1. BaCuO2 (P4/nmm): r2SCAN cell volume V 118.1 Å³, number of atoms in the cell 8
2. Al2IrPd2 (Cmmm): r2SCAN cell volume V (10 atoms) 144.5 Å³
3. HKSn (P2_1/m): HISS+SOC cell volume V (Z = 2) 167.1 Å³, volume per atom 27.84 Å³
4. Ag3Ga2Sr (C2/m): r2SCAN cell volume V (Z = 4) 513.5 Å³
5. B2BiFeO6 (R-3): r²SCAN+U cell volume V (hexagonal axes) 325.5 Å³, number of formula units Z 3
6. C3GeSn (R3m): MACE-MPA-0 (machine-learned potential) cell volume V (hexagonal axes, Z = 6) 380.0 Å³
7. AuNaPbSe2 (P2/c): HSE06 cell volume V (Z = 2) 280.7 Å³
8. AlY5Zn4 (P4/mmm): r2SCAN cell volume V (Z = 1) 228.2 Å³
9. LaMg2Zn4 (I4/mmm): r²SCAN+SOC cell volume V (14 atoms) 270.9 Å³, volume per atom 19.35 Å³
10. Hf2ZrS4Se2 (Cm): optB88-vdW cell volume V 424.7 Å³, number of atoms in the cell 18
11. Al3AsGa2N6 (Cm): MACE-MPA-0 (machine-learned potential) cell volume V 284.3 Å³, number of atoms in the cell 24
12. Co2N (dicobalt nitride) (P4_2/mnm): r2SCAN cell volume V (Z = 2) 54.29 Å³, volume per atom 9.049 Å³
13. PtSe (P4_2/m): GFN1-xTB (tight binding) cell volume V (16 atoms) 316.8 Å³
14. In5AlAs2P4 (P1): PET-OMAD-S (machine-learned potential) cell volume V 304.6 Å³, number of atoms in the cell 12, volume per atom 25.38 Å³
15. Si2V5W (P-4): r2SCAN cell volume V (Z = 4) 435.5 Å³
16. GaIn4N5 (Pna2_1): r²SCAN+rVV10 cell volume V 582.0 Å³, number of formula units Z 4
17. K2UO4 (potassium monouranate) (Cmmm): SevenNet-l3i5 (machine-learned potential) cell volume V 304.6 Å³, number of atoms in the cell 14
18. Re (P63/mmc): WC cell volume V 58.58 Å³, number of atoms in the cell 4, volume per atom 14.65 Å³
19. Cu2O4SiZn (P-3m1): rigid-ion Morse (force field) cell volume V 86.61 Å³, number of formula units Z 1
20. HfS6Te2W3 (P3m1): vdW-DF3-opt2 cell volume V 244.5 Å³, number of formula units Z 1, volume per atom 20.37 Å³
21. Pt3Hg3Mg2 (Pm): PET-OMat-S (machine-learned potential) cell volume V (Z = 1) 155.3 Å³
22. O5TiW (Pmn2_1): PBE cell volume V (14 atoms) 189.6 Å³
23. ScTe (P-6m2): r2SCAN cell volume V (2 atoms) 51.32 Å³
24. Mg4NiSc5 (P4/mmm): r²SCAN+rVV10 cell volume V 216.9 Å³, number of formula units Z 1
25. RbPbYO3 (P21/m): r²SCAN+rVV10 cell volume V (12 atoms) 217.7 Å³
26. WP2 (C2/m): MACE-MPA-0 (machine-learned potential) cell volume V (12 atoms) 178.6 Å³
27. Hf2Sn (Pnma): r2SCAN cell volume V (12 atoms) 258.0 Å³
28. monteponite (cadmium monoxide): r²SCAN+D3(BJ) cell volume V 104.2 Å³, number of atoms in the cell 8, volume per atom 13.03 Å³
29. AlMo2W (P4/mmm): MACE-MPA-0 (machine-learned potential) cell volume V (Z = 1) 61.65 Å³, volume per atom 15.41 Å³
30. ScNiAl4 (P21/m): r2SCAN cell volume V (Z = 2) 192.1 Å³
31. Ga3AlN2P2 (P1): r2SCAN cell volume V 122.3 Å³, number of formula units Z 1
32. GaTi4Te8 (F-43m): r²SCAN+rVV10 cell volume V 1422 Å³, number of atoms in the cell 52